DFT results

We ran HISS on Zn2MgSrF8 (100) [Cmmm] (10.1 Å film) and found that its surface electron affinity χ is 3.59 eV.
We ran r2SCAN meta-GGA on Hf4O [R-3] and found that its product of resistivity and electron mean free path along the least favourable axis is 69.9 ×10⁻¹⁶ Ω m².
When Ge3Si2C [P3m1] (+1% biaxial strain in the (10-10) plane, other dimensions held) is calculated with GFN1-xTB (tight binding) (remark: without LO-TO splitting), the highest Γ-point phonon frequency is 692 cm⁻¹.
When Hg2BiI2 [P-1] is calculated with r²SCAN+rVV10, the calculated VBM–CBM gap is 1.56 eV.